DFT results

At the DFT-r2SCAN level, NbCoIr2 (space group Amm2) shows a sizes of spin moments (with spin-orbit coupling, Co) of 1.51 μB. At the DFT-r2SCAN level, KEu(CO3)2 (space group C2/c) shows a site moments (Eu) of 6.02 μB. According to DFT-r2SCAN, ScPdGa2 intermetallic (space group Cmcm) (remark: metallic, and in good metals electrons carry most of the heat) has a bulk over shear modulus of 2.15, a longitudinal sound speed of 5.16 km/s, a transverse sound speed of 2.77 km/s, a mean sound speed of 3.09 km/s, a Debye temperature of 359 K and a minimum lattice thermal conductivity of 0.91 W/(m K). At the DFT-r2SCAN level, Ca2Cu2In (space group C2/c) shows a nearest neighbours (Cu–Cu) of 2.45 Å, a nearest neighbours (Cu–In) of 2.73 Å and a nearest neighbours (Ca–Cu) of 3.08 Å.